LaAg3Al2 (space group Cmcm) was studied in r²SCAN, where its bare intraband plasma frequency ħω_p equals 3.53 eV, its unscreened plasma energy (minimum over polarisation directions) equals 3.27 eV, its energy of the lowest-lying plasmon equals 10.99 eV, its localised surface plasmon Q factor (−ε$_1$/ε$_2$) for 633 nm light equals 0.16, its fraction of incident sunlight absorbed by an opaque specimen equals 42 % and its luminous transmittance T$_{lum}$ for a 10 nm thin film equals 27 %.

tetragonal Pb$_2$Rh (space group I4/mcm) was studied in r²SCAN, where its mean net atomic charge of Rh from Bader analysis equals -0.51 e and its mean net atomic charge of Pb from Bader analysis equals 0.26 e.